DFT results

At the r²SCAN level, FeNiO6Sr2 in Fm-3m shows a formation energy of -2.05 eV/atom.